DFT results

Sc$_6$GeTe$_5$ (#12) by PET-OMat-S (machine-learned potential) → volume of the conventional unit cell 602.4 Å³, number of atoms in the cell 24
Ni$_2$BaRbH$_6$ (#225) by r²SCAN → volume of the conventional unit cell (40 atoms) 447.2 Å³
NdTe$_2$ (neodymium ditelluride) (#129) by HSE06+D3 → volume of the conventional unit cell (Z = 2) 173.2 Å³
K2TlNpS4 (P2/m) by r2SCAN+rVV10 → volume of the conventional unit cell 219.0 Å³, number of formula units Z 1
LiMnAlAs2 (P-4m2) by r²SCAN → volume of the conventional unit cell 105.9 Å³, number of formula units Z 1, volume per atom 21.18 Å³
Zn$_2$Co$_5$Fe (#139) by MACE-MPA-0 (machine-learned potential) → volume of the conventional unit cell 188.8 Å³, number of formula units Z 2, volume per atom 11.80 Å³
Lu (lutetium) (#194) by GGA-PBEsol → volume of the conventional unit cell 54.94 Å³, number of atoms in the cell 2
Ti$_3$CaSr$_2$O$_9$ (#123) by HSE → volume of the conventional unit cell (Z = 1) 174.9 Å³
AlGa$_4$N$_5$ (#119) by PET-MAD-S 1.6 (machine-learned potential) → volume of the conventional unit cell 223.7 Å³, number of atoms in the cell 20
Ba2AuInO4 (P4/mmm) by GGA-PBEsol → volume of the conventional unit cell 145.7 Å³, number of atoms in the cell 8
Cd$_3$GeO$_5$ (#4) by r²SCAN → volume of the conventional unit cell 247.5 Å³, number of atoms in the cell 18, volume per atom 13.75 Å³
Ga$_{33}$O$_{47}$ (#6) by r²SCAN → volume of the conventional unit cell (Z = 1) 869.6 Å³
Cu$_2$SrGeSe$_4$ (#40) by r2SCAN+rVV10 → volume of the conventional unit cell 749.8 Å³, number of formula units Z 4
SnGeTe$_2$ (#123) by RPBE → volume of the conventional unit cell (4 atoms) 123.4 Å³, volume per atom 30.86 Å³
AlB2-type NbB2 (P6/mmm) by GGA-PBE → volume of the conventional unit cell (Z = 1) 27.75 Å³
FePtPd2 (F-43m) by GGA-PBEsol → volume of the conventional unit cell 229.4 Å³, number of atoms in the cell 16, volume per atom 14.34 Å³